Calculated properties

Crystal, Space group, System, Functional, Remark, Result
LuVBi2, P21/m, -, r²SCAN+rVV10, -, density ρ 9.95 g cm⁻³; decomposition energy (negative if stable) 62 meV per atom; E_coh 4.07 eV/atom; N(E_F) 0.31 per eV per atom
Ga3AlO6, R-3, O self-interstitial (O_i), HSE06, -, transition level ε(+2/+1) measured from the VBM 0.46 eV; transition level ε(+2/+1) measured down from the CBM 4.83 eV; transition level ε(+1/0) measured from the VBM 1.40 eV; transition level ε(+1/0) measured down from the CBM 3.89 eV; transition level ε(0/-2) measured from the VBM 3.51 eV; transition level ε(0/-2) measured down from the CBM 1.78 eV
orthorhombic Ba2In2O5, -, "vacant Ba site (Va_Ba), in the growth that favours it most", r²SCAN with HSE06 band edges, further charges may be stable, formation energy E_f of the defect with charge -1 for a Fermi level at the top of the valence band 4.59 eV; formation energy E_f of the defect with charge -2 for a Fermi level at the top of the valence band 5.22 eV
AgC2O2, P21/c, -, r²SCAN + spin-orbit coupling, -, "Seebeck coefficient along the most conductive principal axis at 900 K without doping -759 μV/K; intrinsic thermopower along the second most conductive direction at 900 K -764 μV/K; S (undoped, third-best conducting axis, 900 K) -677 μV/K"
Ca3Ni2Zn3, Pnma, -, r²SCAN, -, occupation n_3d per Ni atom 9.1; barycentre of the filled part of the Ni 3d band referenced to the Fermi energy -1.51 eV; occupation n_3d per Zn atom 10; barycentre of the filled part of the Zn 3d band referenced to the Fermi energy -7.24 eV
Mg3CuGa3, C2/m, -, r²SCAN, -, average Mg Bader charge 1.55 e; average Cu Bader charge -0.96 e; average Ga Bader charge -1.23 e
Mo2Ni3Ge, P63/mmc, -, r²SCAN, -, closest Ni–Ni contact distance 2.31 Å; distance between the nearest nickel and germanium atoms 2.36 Å; distance between the nearest molybdenum and nickel atoms 2.75 Å
CsFeI4, P21/c, -, HSE06, -, computed E_gap 2.19 eV
Sc4SnSbO, Cmcm, -, r²SCAN, -, DOS(E_F) 0.61 per eV per atom
Cs2PbSn2Se4, C2/m, -, r²SCAN+rVV10, -, conduction-band effective mass along the bc-plane normal 0.32 m0; m_e* along b 0.38 m0; electron m* (∥ c) 1.3 m0
ottemannite Sn2S3, -, conduction electrons, r²SCAN + spin-orbit coupling, "The undoped crystal's own electrons and holes change the coefficient by 10 μV/K or more up to 10¹⁹ per cm³ at 900 K, and the second set's often at heavier doping and lower temperature too. Those values hang on the gap, and on giving electrons and holes the same relaxation time. r2SCAN usually makes a gap too narrow. HSE06 gives these bands a gap of 1.23 eV", 300 K Seebeck coefficient when doped to 1e+18 carriers per cubic centimeter -613 μV/K; 300 K Seebeck coefficient when doped to 1e+19 carriers per cubic centimeter -415 μV/K; 300 K Seebeck coefficient when doped to 1e+20 carriers per cubic centimeter -221 μV/K; 300 K Seebeck coefficient when doped to 1e+21 carriers per cubic centimeter -55 μV/K
zinc-blende GaSb, F-43m, Te on Sb's site next to a vacancy of Ga, HSE06, -, total spin moment for q = 0 0 Bohr magnetons; total spin moment for q = -1 1 Bohr magnetons; total spin moment for q = -2 0 Bohr magnetons
Y3Mg3PtZn2, P-62m, -, r²SCAN, -, wavelength of the reflectance dip 420 nm; reflectance at the dip 41 %
Ta2NiOs3Rh2, P4mm, "(111) surface, no spin", r²SCAN, -, surface energy per unit area 2.96 J/m²
Sr2IrRhZn4, Amm2, +1.12% shear strain between [001] and [100], r²SCAN, -, mean nearest-neighbor separation 2.680 Å; shortest Ir–X distance (X in the first shell) 2.544 Å; longest Ir–neighbour distance in the first coordination sphere 2.556 Å
Na2TcF6, P-3m1, -, r²SCAN, -, energy offset ΔE to the next same-spin valence band 0.00 eV
glassy B7N3 (3.190 g/cc), -, -, r²SCAN+rVV10, a learned potential made the glass; the glass is under strong stress, harmonic vibrational heat capacity per unit mass at 100 K 0.0828 J/g·K; harmonic vibrational heat capacity per unit mass at 150 K 0.232 J/g·K; harmonic vibrational heat capacity per unit mass at 200 K 0.425 J/g·K; harmonic vibrational heat capacity per unit mass at 250 K 0.630 J/g·K; harmonic vibrational heat capacity per unit mass at 300 K 0.826 J/g·K; harmonic vibrational heat capacity per unit mass at 400 K 1.16 J/g·K
Na5SbS4Cl2, Amm2, -, r²SCAN+rVV10, -, a-axis electron effective mass 0.70 m0; m_e* along b 1.9 m0; electron m* (∥ c) 3.4 m0
CaFe5O7(130) surface, Cmcm, "CaO (out of CaO3) termination above 2 O, 2 Fe, 2 O (out of CaO3), 2 Fe, 2 O, 2 Fe, 2 O, 2 Fe, CaO3, 2 Fe, 2 O, 2 O, 2 Fe, CaO3 and 2 Fe, from the bulk band edges", HSE06, -, CBM depth below vacuum 2.54 eV
YFe4Al8, I4/mmm, -, r²SCAN, -, closest Fe–Fe contact distance 2.50 Å; distance between the nearest iron and aluminum atoms 2.52 Å; distance between the nearest yttrium and aluminum atoms 2.98 Å
tetradymite-type Bi2TeSe2, -, -, r²SCAN + spin-orbit coupling, "The undoped crystal's own electrons and holes change the coefficient by 10 μV/K or more up to 10¹⁹ per cm³ at 300 K, up to 10²⁰ at 600 K and up to 10²⁰ at 900 K, and the second set's often at heavier doping and lower temperature too. Those values, of which some even have their sign reversed, hang on the gap, and on giving electrons and holes the same relaxation time. r2SCAN usually makes a gap too narrow. HSE06 gives these bands a gap of 0.19 eV", intrinsic electrical conductivity in the a direction divided by the relaxation time at 300 K 0.33 ×10¹⁸ per Ω m s; intrinsic electrical conductivity in the a direction divided by the relaxation time at 600 K 2.1 ×10¹⁸ per Ω m s; intrinsic electrical conductivity in the a direction divided by the relaxation time at 900 K 5.1 ×10¹⁸ per Ω m s; intrinsic σ/τ along c at 300 K 0.037 ×10¹⁸ per Ω m s; intrinsic σ/τ along c at 600 K 0.28 ×10¹⁸ per Ω m s; intrinsic σ/τ along c at 900 K 0.85 ×10¹⁸ per Ω m s
PdPtCu2, Cmmm, -, r²SCAN, -, elastic modulus c44 101 GPa; elastic modulus c55 58.8 GPa; elastic modulus c66 100 GPa
YPdGa, P-62m, -1.6% biaxial strain in the (0001) plane, CHGNet 0.3.0 (machine-learned potential), -, V/N 20.0 Å3/atom
BePb3S2Se2, R3m, -, OFR2, -, computed E_gap 0.98 eV